Simulation summary

crystal; space group; theory; result
CaWSe4; I41/a, no. 88; PET-MAD-S 1.6 (machine-learned potential); "elastic stiffness constant C44 12.18 GPa; Poisson's ratio (Voigt–Reuss–Hill average) 0.336; polycrystalline P-wave velocity 3.227 km/s; speed of sound (shear waves, polycrystal) 1.604 km/s; Θ_D (elastic) 177.6 K"
ordered In0.125Ga0.875P0.625As0.375; Cm, no. 8; DFT-PBEsol; formation energy -0.3 eV per atom